{"compound": "HgCdTeSe", "space_group": "Cc", "method": "r2SCAN+rVV10", "unit-cell volume [Å³]": 504.6, "number of formula units Z": 4, "volume per atom [Å³]": 31.54}